DFT results

We ran r²SCAN on a Ru3 W1(100) slab (Pm-3m, no. 221) (outermost layer WRu, subsurface 2 Ru and, on the other side, outermost layer 2 Ru, subsurface WRu) and found that its mean surface energy is 3.31 J/m² and its mean tensile surface stress averaged over directions is 3.3 N/m.
We ran r²SCAN on the (10-10) surface of LaPd6Ga4 (P-6m2) (ending in half a plane of La over 2 Pd and, on the other side, ending in half a plane of La over Pd) and found that its mean surface energy is 1.43 J/m² and its mean tensile surface stress averaged over directions is 1.5 N/m.
When the (01-12) surface of shandite Rh3Sn2S2 (R-3m) (ending in S over 2 Rh and, on the other side, ending in RhSn2 over S) is calculated with r²SCAN, the mean surface energy is 0.86 J/m² and the mean tensile surface stress averaged over directions is 0.7 N/m.
We ran r²SCAN on a spinel Yb2MnS4(110) slab (outermost layer YbMnS2, subsurface YbS2 and, on the other side, outermost layer YbS2, subsurface YbMnS2) and found that its mean surface energy is 0.68 J/m² and its mean tensile surface stress averaged over directions is 0.1 N/m.
When an As1 La2 O2 P1 Pd2(101) slab (P4mm, no. 99) (outermost layer La, subsurface PdO and P and, on the other side, outermost layer La, subsurface PdO and As) is calculated with r²SCAN, the mean surface energy is 0.92 J/m² and the mean tensile surface stress averaged over directions is 0.4 N/m.
When a Ba1 Pd3 Sn2(0001) slab (P6mm, no. 183) (outermost layer 2 Sn, subsurface Ba and, on the other side, outermost layer 3 Pd, subsurface Ba) is calculated with r²SCAN, the mean surface energy is 0.85 J/m² and the mean tensile surface stress averaged over directions is 0.2 N/m.
We ran r²SCAN on a Sb3 Sc5(100) slab (Pnma, no. 62) (outermost layer 2 Sb, subsurface Sc and, on the other side, outermost layer 2 Sc, subsurface Sb) and found that its mean surface energy is 1.04 J/m² and its mean tensile surface stress averaged over directions is 0.9 N/m.
We ran r²SCAN on a Cu4 Mg1 Y5(001) slab (P4/mmm, no. 123) (outermost layer Y, subsurface Cu and, on the other side, outermost layer Mg, subsurface Y) and found that its mean surface energy is 0.93 J/m² and its mean tensile surface stress averaged over directions is 1.0 N/m.
We ran r2SCAN+U on a double perovskite Ca2CoWO6(001) slab (outermost layer 2 O, subsurface CoW and, on the other side, outermost layer Ca2O2, subsurface 2 O) and found that its mean surface energy is 1.33 J/m², its filled surface states above valence top is 0.34 eV and its mean tensile surface stress averaged over directions is 1.0 N/m.
We ran r2SCAN+rVV10 on the (100) surface of BaCaSb4 (Pm) (ending in Ba over Sb and, on the other side, ending in Ca over Sb) and found that its mean surface energy is 0.66 J/m² and its mean tensile surface stress averaged over directions is 0.4 N/m.
We ran r²SCAN on the (101) surface of Pd5ZnSe (P4/mmm) (ending in Pd over Pd and Pd and, on the other side, ending in Pd over Pd and ZnSe) and found that its mean surface energy is 1.27 J/m² and its mean tensile surface stress averaged over directions is 1.0 N/m.
When a Ga4 Li1 Y1(10-10) slab (P-6m2, no. 187) (outermost layer Li (out of LiY), subsurface 2 Ga and, on the other side, outermost layer Y (out of LiY), subsurface 2 Ga) is calculated with r²SCAN, the mean surface energy is 1.22 J/m² and the mean tensile surface stress averaged over directions is 0.9 N/m.